Computed values

With r2SCAN, we obtain for MgScGaO4 (Imma) (temperature: 300 K) a κL of 29 W/(m·K), a lattice thermal conductivity without isotope scattering of 29 W/(m·K), a lattice thermal conductivity at a grain size of 100 nm of 12 W/(m·K), a lattice thermal diffusivity of 10 mm²/s, an isochoric volumetric heat capacity of 2.83 MJ/(m³ K) and a heat-capacity-weighted anharmonic phonon linewidth as a percentage of frequency of 1.0.
Calculations on La2MnZnAs2O2 (P-4m2) (temperature: 300 K) with r2SCAN yield a κL of 7.7 W/(m·K), a lattice thermal conductivity without isotope scattering of 7.7 W/(m·K), a lattice thermal conductivity at a grain size of 100 nm of 4.9 W/(m·K), a lattice thermal diffusivity of 3.9 mm²/s, an isochoric volumetric heat capacity of 1.97 MJ/(m³ K) and a heat-capacity-weighted anharmonic phonon linewidth as a percentage of frequency of 1.4.
With r2SCAN+rVV10, we obtain for ZnAl2TeSe3 (P1) (temperature: 600 K) a κL of 3.9 W/(m·K), a lattice thermal conductivity without isotope scattering of 4.0 W/(m·K), a lattice thermal conductivity at a grain size of 100 nm of 2.5 W/(m·K), a lattice thermal diffusivity of 2.5 mm²/s, an isochoric volumetric heat capacity of 1.59 MJ/(m³ K) and a heat-capacity-weighted anharmonic phonon linewidth as a percentage of frequency of 1.9.
Calculations on Hg2NpO4 (P-1) (temperature: 300 K) with r2SCAN+rVV10 yield a κL of 2.8 W/(m·K), a lattice thermal conductivity without isotope scattering of 2.8 W/(m·K), a lattice thermal conductivity at a grain size of 100 nm of 2.4 W/(m·K), a lattice thermal diffusivity of 1.3 mm²/s, an isochoric volumetric heat capacity of 2.14 MJ/(m³ K) and a heat-capacity-weighted anharmonic phonon linewidth as a percentage of frequency of 3.5.
Calculations on SmSF (P4/nmm) (at 300 K) with r2SCAN yield an a-axis phonon thermal conductivity κph of 5.8 W/(m·K), a b-axis lattice thermal conductivity of 5.8 W/(m·K) and a LTC along the c-axis of 4.8 W/(m·K).
With r2SCAN, we obtain for BaSnTeO6 (P312) (temperature: 600 K) a κL of 3.3 W/(m·K), a lattice thermal conductivity without isotope scattering of 3.3 W/(m·K), a lattice thermal conductivity at a grain size of 100 nm of 2.7 W/(m·K), a lattice thermal diffusivity of 1.4 mm²/s, an isochoric volumetric heat capacity of 2.40 MJ/(m³ K) and a heat-capacity-weighted anharmonic phonon linewidth as a percentage of frequency of 2.4.
With r2SCAN, we obtain for BaRhAsO6 (P312) (temperature: 600 K) a κL of 3.4 W/(m·K), a lattice thermal conductivity without isotope scattering of 3.4 W/(m·K), a lattice thermal conductivity at a grain size of 100 nm of 2.9 W/(m·K), a lattice thermal diffusivity of 1.3 mm²/s, an isochoric volumetric heat capacity of 2.67 MJ/(m³ K) and a heat-capacity-weighted anharmonic phonon linewidth as a percentage of frequency of 3.4.
Calculations on RbPt(SO4)2 (P-1) (temperature: 600 K) with r2SCAN yield an a-axis phonon thermal conductivity κph of 1.5 W/(m·K), a b-axis lattice thermal conductivity of 0.56 W/(m·K) and a LTC along the c-axis of 0.78 W/(m·K).
With r2SCAN, we obtain for YTiO3F (C2/m) (at 300 K) a κL of 4.2 W/(m·K), a lattice thermal conductivity without isotope scattering of 4.2 W/(m·K), a lattice thermal conductivity at a grain size of 100 nm of 3.1 W/(m·K), a lattice thermal diffusivity of 1.8 mm²/s, an isochoric volumetric heat capacity of 2.37 MJ/(m³ K) and a heat-capacity-weighted anharmonic phonon linewidth as a percentage of frequency of 3.2.
Calculations on gamma-calcium sulphate (P6_422) (temperature: 600 K) with r2SCAN yield a κL of 1.5 W/(m·K), a lattice thermal conductivity without isotope scattering of 1.5 W/(m·K), a lattice thermal conductivity at a grain size of 100 nm of 1.4 W/(m·K), a lattice thermal diffusivity of 0.63 mm²/s and an isochoric volumetric heat capacity of 2.41 MJ/(m³ K).
With r2SCAN, we obtain for PbMgF6 (R-3) (temperature: 300 K) an a-axis phonon thermal conductivity κph of 4.2 W/(m·K), a b-axis lattice thermal conductivity of 4.2 W/(m·K) and a LTC along the c-axis of 6.1 W/(m·K).
With r2SCAN, we obtain for monazite praseodymium orthophosphate (temperature: 600 K) an a-axis phonon thermal conductivity κph of 2.5 W/(m·K), a b-axis lattice thermal conductivity of 2.0 W/(m·K) and a LTC along the c-axis of 2.3 W/(m·K).
With r2SCAN+rVV10, we obtain for chalcopyrite copper gallium telluride (temperature: 600 K) a κL of 5.6 W/(m·K), a lattice thermal conductivity without isotope scattering of 5.6 W/(m·K), a lattice thermal conductivity at a grain size of 100 nm of 3.1 W/(m·K), a lattice thermal diffusivity of 3.7 mm²/s, an isochoric volumetric heat capacity of 1.52 MJ/(m³ K) and a heat-capacity-weighted anharmonic phonon linewidth as a percentage of frequency of 3.0.
Calculations on Mg2FeAsO6 (R3) (temperature: 300 K) with r2SCAN+U yield a κL of 12 W/(m·K), a lattice thermal conductivity without isotope scattering of 12 W/(m·K), a lattice thermal conductivity at a grain size of 100 nm of 7.5 W/(m·K), a lattice thermal diffusivity of 4.0 mm²/s, an isochoric volumetric heat capacity of 3.06 MJ/(m³ K) and a heat-capacity-weighted anharmonic phonon linewidth as a percentage of frequency of 1.3.
Calculations on Y2CS (R-3m) (temperature: 300 K) with r2SCAN yield an a-axis phonon thermal conductivity κph of 13 W/(m·K), a b-axis lattice thermal conductivity of 13 W/(m·K) and a LTC along the c-axis of 10 W/(m·K).
Calculations on Mg6ZnVO8 (P4/mmm) (temperature: 300 K) with r2SCAN+U yield a κL of 23 W/(m·K), a lattice thermal conductivity without isotope scattering of 24 W/(m·K), a lattice thermal conductivity at a grain size of 100 nm of 10 W/(m·K), a lattice thermal diffusivity of 6.9 mm²/s, an isochoric volumetric heat capacity of 3.32 MJ/(m³ K) and a heat-capacity-weighted anharmonic phonon linewidth as a percentage of frequency of 1.2.
With r2SCAN+U, we obtain for α-sodium manganese dioxide (temperature: 300 K) an a-axis phonon thermal conductivity κph of 8.0 W/(m·K), a b-axis lattice thermal conductivity of 29 W/(m·K) and a LTC along the c-axis of 6.2 W/(m·K).
With r2SCAN+U, we obtain for Ba3Hf2VO9 (C2/m) (temperature: 600 K) an a-axis phonon thermal conductivity κph of 3.0 W/(m·K), a b-axis lattice thermal conductivity of 2.8 W/(m·K) and a LTC along the c-axis of 2.9 W/(m·K).
With r2SCAN, we obtain for Ba2CaCu3F14 (C2/c) (at 300 K) a κL of 1.2 W/(m·K), a lattice thermal conductivity without isotope scattering of 1.2 W/(m·K), a lattice thermal conductivity at a grain size of 100 nm of 1.1 W/(m·K), a lattice thermal diffusivity of 0.46 mm²/s, an isochoric volumetric heat capacity of 2.71 MJ/(m³ K) and a heat-capacity-weighted anharmonic phonon linewidth as a percentage of frequency of 4.2.
Calculations on SnSeS (P6_3mc) (temperature: 600 K) with r2SCAN+rVV10 yield a κL of 3.7 W/(m·K), a lattice thermal conductivity without isotope scattering of 3.8 W/(m·K), a lattice thermal conductivity at a grain size of 100 nm of 2.8 W/(m·K), a lattice thermal diffusivity of 2.3 mm²/s, an isochoric volumetric heat capacity of 1.66 MJ/(m³ K) and a heat-capacity-weighted anharmonic phonon linewidth as a percentage of frequency of 4.6.
Calculations on YAl3N4 (Cm) (temperature: 600 K) with r2SCAN yield an a-axis phonon thermal conductivity κph of 10 W/(m·K), a b-axis lattice thermal conductivity of 19 W/(m·K) and a LTC along the c-axis of 9.1 W/(m·K).
Calculations on Ba3Sn2S7 (P21/c) (at 300 K) with r2SCAN+rVV10 yield a κL of 0.49 W/(m·K), a lattice thermal conductivity without isotope scattering of 0.49 W/(m·K), a lattice thermal conductivity at a grain size of 100 nm of 0.44 W/(m·K), a lattice thermal diffusivity of 0.37 mm²/s, an isochoric volumetric heat capacity of 1.34 MJ/(m³ K) and a heat-capacity-weighted anharmonic phonon linewidth as a percentage of frequency of 4.5.
With r2SCAN+U, we obtain for Tl2Nb6VCl18 (R-3) (at 300 K) a κL of 0.37 W/(m·K), a lattice thermal conductivity without isotope scattering of 0.39 W/(m·K), a lattice thermal conductivity at a grain size of 100 nm of 0.35 W/(m·K), a lattice thermal diffusivity of 0.23 mm²/s, an isochoric volumetric heat capacity of 1.66 MJ/(m³ K) and a heat-capacity-weighted anharmonic phonon linewidth as a percentage of frequency of 3.2.
With r2SCAN, we obtain for paraelectric tin hypothiodiphosphate (temperature: 300 K) an a-axis phonon thermal conductivity κph of 0.63 W/(m·K), a b-axis lattice thermal conductivity of 0.39 W/(m·K) and a LTC along the c-axis of 0.51 W/(m·K). In the lab, Sn2P2S6 (Pc) shows a thermal conductivity of 0.5 W/(m K) (single crystal, 298 K, component along Cartesian axis 1).